{"compound": "ZrFe₂BC", "space_group": "Cmcm", "method": "DFT-r2SCAN", "largest sphere-integrated spin magnetisation [μ_B]": 1.96, "stabilization energy of the best altermagnetic state over the best competing magnetic state [meV per magnetic atom]": -80}
{"compound": "SrPtZn₂Ge", "space_group": "Imm2", "method": "DFT-r2SCAN", "imaginary part of the interband dielectric function at 0.5 eV": 47, "imaginary part of the interband dielectric function at 0.75 eV": 27, "imaginary part of the interband dielectric function at 1 eV": 20, "imaginary part of the interband dielectric function at 1.25 eV": 20, "imaginary part of the interband dielectric function at 1.5 eV": 18, "imaginary part of the interband dielectric function at 2 eV": 10}
{"compound": "Co₃Ir", "space_group": "Pmmn", "method": "r2SCAN with spin–orbit coupling", "anisotropy constant K [MJ/m³]": 1.33, "magnetic anisotropy energy (MAE) [meV per magnetic atom]": 0.13, "dimensionless magnetic hardness (κ)": 0.81, "theoretical maximum energy product [kJ/m³]": 508, "spin magnetization [T]": 1.60}
{"compound": "Zr₂Cu₂GeSiAs₂", "space_group": "P4̄m2", "method": "DFT-r2SCAN", "magnitude of e²qQ/h at the Ge site [MHz]": 64.4, "highest nuclear quadrupole resonance frequency of germanium [MHz]": 10.7, "principal component of the electric field gradient at the silicon site [×10²¹ V/m²]": -5.87, "EFG asymmetry parameter η at the Si site": 0.00, "principal component of the electric field gradient at the arsenic site [×10²¹ V/m²]": 9.64, "EFG asymmetry parameter η at the As site": 0.00}
{"compound": "Ti₂MnCo₅B₂", "space_group": "P4/mbm", "method": "DFT-r2SCAN", "atomic volume [Å3/atom]": 10}
{"compound": "CuNi₄Se₈", "space_group": "F4̄3m", "method": "DFT-HSE06", "calculated E_g [eV]": 0.0}
{"compound": "Sr2CuRhO5", "space_group": "Cmc21", "method": "DFT-r2SCAN", "fractional change in magnetic moment per fractional change in volume": 1.32, "bulk modulus (K) [GPa]": 95.4}
{"compound": "MnRuAs₂", "space_group": "Pmn2₁", "method": "DFT-r2SCAN", "minimum Mn–As interatomic distance [Å]": 2.43, "minimum Ru–As interatomic distance [Å]": 2.47}
{"compound": "Y2PdAg", "space_group": "P21/m", "method": "DFT-r2SCAN", "L* value": 78, "CIELAB a*": -2, "b*": 10, "C* value in CIELAB color space": 10}
{"compound": "TiCr₂Mn₃", "space_group": "P4/mmm", "method": "DFT-r2SCAN", "imaginary part of the interband dielectric function at 3 eV": 16, "imaginary part of the interband dielectric function at 5 eV": 10}
{"compound": "Pt4Pd3", "space_group": "Immm", "system": "(010) surface, 7.8 Å film", "method": "DFT (LDA)", "DOS within ~0.2 eV of E_F [states/eV per atom]": 1.894}
{"compound": "BaGaB4O8(OH)·H2O", "space_group": "P-1", "method": "DFT-r2SCAN", "1s-projected electron count per H site in the occupied bands": 0.4, "mean energy of the filled hydrogen 1s states measured from the valence band edge [eV]": -6.35, "2p-projected electron count per B site in the occupied bands": 1.1, "mean energy of the filled boron 2p states measured from the valence band edge [eV]": -4.62, "2p-projected electron count per O site in the occupied bands": 5.0, "mean energy of the filled oxygen 2p states measured from the valence band edge [eV]": -2.78}
{"compound": "Ca2Cu4InGa3", "space_group": "P-4m2", "method": "DFT-r2SCAN", "density of states at the Fermi level [per eV per atom]": 0.43}
{"compound": "Li₁₁TiP₅", "space_group": "Cm", "method": "DFT-r2SCAN", "density of states effective mass for electrons [mₑ]": 4.9, "CB effective density of states at 300 K [cm⁻³]": 2.7e+20, "gap to the next-higher conduction band [eV]": 0.29, "hole effective mass [mₑ]": 0.70, "hole density-of-states effective mass [mₑ]": 1.1, "N_V (300 K) [cm⁻³]": 2.9e+19}
{"compound": "Cs2NaCmI6", "space_group": "Fm-3m", "method": "r2SCAN+rVV10", "⟨q_Bader⟩(Cs) [e]": 0.87, "⟨q_Bader⟩(Na) [e]": 0.86, "⟨q_Bader⟩(Cm) [e]": 1.78, "⟨q_Bader⟩(I) [e]": -0.73}
{"compound": "Hf₄CoP", "space_group": "P4/mcc", "method": "DFT-r2SCAN", "imaginary part of the interband dielectric function at 0.5 eV": 99, "imaginary part of the interband dielectric function at 0.75 eV": 50, "imaginary part of the interband dielectric function at 1 eV": 38, "imaginary part of the interband dielectric function at 1.25 eV": 37, "imaginary part of the interband dielectric function at 1.5 eV": 27, "imaginary part of the interband dielectric function at 2 eV": 17}
{"compound": "EuCu₂Si₂", "space_group": "I4/mmm", "system": "Eu-151 Mossbauer data", "method": "DFT-r2SCAN", "Eu isomer shift δ (vs. EuF₃) [mm/s]": -7.0, "Eu Mössbauer quadrupole coupling constant e²qQ [mm/s]": 3.27, "principal component of the electric field gradient at the europium site [×10²¹ V/m²]": 2.60, "EFG asymmetry parameter η at the Eu site": 0.07}
{"compound": "ZnAlPS", "space_group": "R3m", "system": "+2% isotropic strain within the (101̄0) plane", "method": "PBEsol on HSE06 bands with spin–orbit coupling", "remark": "doubtful", "directionally averaged electron mobility at 300 K [cm²/Vs]": 200.0, "electron mobility at 300 K averaged over directions in the strained plane [cm²/Vs]": 217.8, "out-of-plane component of the electron mobility μ_n under in-plane strain (300 K) [cm²/Vs]": 164.4, "hole mobility at 300 K averaged over x, y and z [cm²/Vs]": 90.92, "mean in-plane hole mobility at 300 K (plane of strain) [cm²/Vs]": 43.80, "component of the hole mobility tensor normal to the strained plane at 300 K [cm²/Vs]": 185.2}
{"compound": "Rb2PtI4", "space_group": "I4/mmm", "method": "r2SCAN+rVV10", "minimum Pt–I interatomic distance [Å]": 2.63, "minimum Rb–I interatomic distance [Å]": 3.71}
{"compound": "WMoSe₄", "space_group": "P6̄m2", "system": "selenium on the tungsten site", "method": "r2SCAN+rVV10 with HSE06 band edges", "remark": "further charges may be stable", "ZPL (h⁺ capture at q = -1) [eV]": 0.88, "relaxation energy for hole capture in charge state -1 [eV]": 0.03, "peak photon energy emitted if hole capture by the -1 charge state is radiative [eV]": 0.86, "full width at half maximum of the emission band at 300 K for hole capture at charge -1 [eV]": 0.09}
{"compound": "K3TeS2", "space_group": "P-62m", "method": "r2SCAN+rVV10", "E_above_hull [meV/atom]": 42, "cohesive energy of the solid [eV atom⁻¹]": 2.95, "volumetric mass density [g/cm³]": 2.50, "formation energy per atom including spin-orbit coupling [eV atom⁻¹]": -1.045}
{"compound": "BiRhSe", "space_group": "P213", "system": "O on Se's site, in the growth that favours it most", "method": "r2SCAN with HSE06 band edges", "formation energy E_f of the defect with charge 0 for a Fermi level at the top of the valence band [eV]": 1.53}
{"compound": "BiInTe₃", "space_group": "P2₁/m", "method": "r2SCAN+rVV10", "remark": "elastically unstable", "C44 [GPa]": 3.4, "C55 [GPa]": 2.0, "C66 [GPa]": -2.6, "C15 [GPa]": -0.3, "C25 [GPa]": 1.9, "C35 [GPa]": 0.6}
{"compound": "AgZnCrF₆", "space_group": "P3̄1c", "method": "r2SCAN+U and HSE06", "ε_∞": 2.36, "ionic dielectric constant ε_ion": 3.49, "real part of the refractive index": 1.54, "birefringence magnitude": 0.045, "sub-bandgap reflectance": 0.045, "electronic polarisability [Å³ per formula unit]": 9.19}
{"compound": "Mg₂Ni₁₂Si₇", "space_group": "P6̄", "method": "DFT-HSE06", "calculated E_g [eV]": 0.0}
{"compound": "Li3RuO4", "space_group": "P2/c", "method": "DFT-r2SCAN", "mass-specific isochoric heat capacity at 298 K [J g⁻¹ K⁻¹]": 0.809}
{"compound": "Y₂Pt₂In", "space_group": "P4/mbm", "method": "DFT-r2SCAN", "imaginary part of the interband dielectric function at 3 eV": 11, "imaginary part of the interband dielectric function at 5 eV": 5.7}
{"compound": "Y₃TaO₇", "space_group": "P1̄", "method": "DFT-r2SCAN", "K/G": 1.89, "longitudinal wave velocity [km s⁻¹]": 6.67, "speed of sound (transverse waves) [km s⁻¹]": 3.72, "v_m [km s⁻¹]": 4.14, "θ_D [K]": 521, "κ_L,min [W/m·K]": 1.4}
{"compound": "MnSb₂O₆Se", "space_group": "C2/c", "method": "r2SCAN+U shifted to the HSE06 gap", "refractive index n (λ → ∞)": 2.11, "ε_∞": 4.47, "refractive index n (λ = 589 nm)": 2.19, "birefringence Δn at long wavelengths": 0.103, "birefringence (λ = 589 nm)": 0.119, "ν_d": 21}
{"compound": "Cu₂NbO₃", "space_group": "P1̄", "method": "DFT-r2SCAN", "volumetric mass density [g/cm³]": 5.63, "energy relative to competing phases [meV/atom]": 47, "cohesive energy of the solid [eV atom⁻¹]": 5.56, "Fermi-level density of states [per eV per atom]": 0.07}
{"compound": "Na₂CaP₄O₁₂", "space_group": "P4/nbm", "system": "at a temperature of 300 K", "method": "DFT-r2SCAN", "50% quantile of the κ_L-weighted phonon frequency distribution for a 100 nm grain size [1/cm]": 105, "90% quantile of the κ_L-weighted phonon frequency distribution for a 100 nm grain size [1/cm]": 468}
{"compound": "Al₂TeSe₂", "space_group": "I4₁md", "method": "r2SCAN+rVV10 and r2SCAN", "maximum longitudinal piezoelectric stress coefficient [C m⁻²]": 0.10, "longitudinal piezoelectric d constant maximised over direction [pC/N]": 1.9, "maximum shear piezoelectric charge constant [pC/N]": 3.8, "magnitude of the piezoelectric charge constant under hydrostatic pressure [pC/N]": 1.6, "maximum longitudinal piezoelectric voltage coefficient g_33* [mV m/N]": 31.8, "maximum k_t² [%]": 0.3}